{"compound": "delta-NbN", "method": "r2SCAN meta-GGA", "cell volume (8 atoms) [Å³]": 85.84}
{"compound": "BaH2", "space_group": "Pnma", "method": "revPBE+D3", "cell volume [Å³]": 215.2, "number of formula units Z": 4}
{"compound": "cubic CdMg3Se4", "space_group": "P-43m, #215", "method": "r2SCAN meta-GGA", "cell volume [Å³]": 214.6, "number of formula units Z": 1}
{"compound": "monoclinic GaZnAgSe3", "space_group": "Cm, #8", "method": "DFT (PBEsol)", "cell volume [Å³]": 284.0, "number of formula units Z": 2}